[RPBE] CeCuIn (P-62m), (11-21) surface: adsorption energy of COOH by RPBE = -1.46 eV, adsorption energy of HCOO by RPBE = -2.77 eV, adsorption energy of COOH less that of HCOO by RPBE = 1.311 eV